First-principles data

When monoclinic PaCo2K3O6 (space group C2/m, no. 12) is calculated with r2SCAN+U, the Co spin moment magnitude (with SOC) is 2.64 μ_B and the net spin magnetic moment including spin–orbit interaction is 5.99 μB per formula unit. We ran r²SCAN on kesterite CZTSe (remark: may be too low, without LO-TO splitting) and found that its largest phonon frequency in the Brillouin zone is 234 1/cm. When monoclinic Ni5As (space group C2/m, no. 12) is calculated with r²SCAN, the principal component of the electric field gradient at the arsenic site is -2.69 ×10²¹ V/m², the quadrupole asymmetry parameter for arsenic is 0.62, the abs(C_Q) for As is 20.2 MHz and the maximum arsenic nuclear quadrupole resonance (NQR) frequency is 10.7 MHz. When a La-for-Si substitution (La_Si) in sinoite (disilicon dinitride oxide) is calculated with DD-RSH-CAM, the ZPL of the conduction-band-to-defect transition (initial charge state 0) is 4.96 eV, the average phonon energy for electron capture in charge state 0 is 85 meV and the free-to-bound emission linewidth at 300 K (electron capture in charge state 0) is 0.89 eV. We ran r²SCAN on monoclinic CuCaN (space group C2/c, no. 15) and found that its Cu–N nearest-neighbor distance is 1.82 Å and its Ca–N nearest-neighbor distance is 2.46 Å. When tetragonal NbSi5Mo2Ru4 (space group I4/mmm, no. 139) is calculated with PBEsol, the formation energy is -0.5 eV atom⁻¹. We ran r²SCAN on hexagonal ZnBaGe (space group P63/mmc, no. 194) (remark: metallic, and in good metals electrons carry most of the heat) and found that its Wiedemann–Franz estimate of κ_e at T = 300 K is 11 W/(m·K), its B/G ratio is 1.37, its P-wave velocity V_P is 4.04 km s⁻¹, its transverse elastic wave velocity v_t is 2.45 km s⁻¹, its mean acoustic wave velocity is 2.71 km s⁻¹, its Debye temperature θ_D is 267 K and its κ_ph,min is 0.54 W/(m·K). We ran r2SCAN with spin–orbit coupling on hole transport in monoclinic Ga4SrO7 (space group C2/c, no. 15) and found that its Seebeck coefficient (1e+18 cm⁻³ doping, 300 K) is 693 uV/K, its Seebeck coefficient (1e+19 cm⁻³ doping, 300 K) is 494 uV/K, its Seebeck coefficient (1e+20 cm⁻³ doping, 300 K) is 295 uV/K and its Seebeck coefficient (1e+21 cm⁻³ doping, 300 K) is 83 uV/K. We ran HSE06 on LuGa2Al2 (space group I4/mmm) (-1% biaxial strain in the (001) plane) (remark: doubtful) and found that its density of electronic states g(E) within roughly 0.2 eV on either side of the Fermi level is 0.273 states/eV per atom. We ran RPA@r2SCAN on triclinic Ca2Se3 (space group P-1, no. 2) (remark: doubtful: it includes the strain energy of another functional's geometry) and found that its formation energy is -1.7 eV atom⁻¹. When hexagonal GaHgGd (space group P63/mmc, no. 194) is calculated with PBEsol, the formation energy is -0.6 eV atom⁻¹. When cubic ZrAlSr2O6 (space group Fm-3m, no. 225) is calculated with r²SCAN, the formation energy is -3.2 eV atom⁻¹. When rhombohedral Dy3CeK3S8 (space group R-3m, no. 166) is calculated with r2SCAN+rVV10 shifted to the HSE06 gap, the RI (long-wavelength limit) is 2.16, the electronic dielectric constant is 4.66, the real refractive index (589 nm) is 2.29, the zero-frequency electronic birefringence Δn(0) is 0.176, the 589 nm birefringence is 0.246 and the E_onset (direct absorption, α = 1/μm) is 2.87 eV. When Ag6CdGe (space group P4/mmm) is calculated with PET-OMat-S (machine-learned potential), the mean atomic volume is 18 Å^3/atom. We ran r²SCAN on trigonal Ir2LaO6 (space group P-31m, no. 162) and found that its one-dimensional rms displacement of La atoms at 298 K is 0.084 Å, its one-dimensional rms displacement of Ir atoms at 298 K is 0.068 Å and its one-dimensional rms displacement of O atoms at 298 K is 0.093 Å. We ran r²SCAN on tetragonal GaZn2LiSe4 (space group I-42m, no. 121) and found that its effective mass of electrons is 0.19 m_e.